Ta<sub>2</sub>W<sub>2</sub>Ru (I4/mmm)
functional: vdW-DF2
DOS within ~0.2 eV of E<sub>F</sub>: 0.827 states/eV per atom